DFT results

C17H17N3Zn (space group C2/c) was studied in r2SCAN+rVV10, where its formation enthalpy equals 0.01 eV per atom.